Computed values

Within r2SCAN meta-GGA, cubic VAl4 (space group No. 229) is found to have a unit cell volume (10 atoms) of 198.6 Å³ and a volume per atom of 19.86 Å³. Within DFT (PBEsol), 1T-SnSe2 (space group P-3m1) is found to have a unit cell volume of 77.29 Å³, a number of formula units Z of 1 and a volume per atom of 25.76 Å³.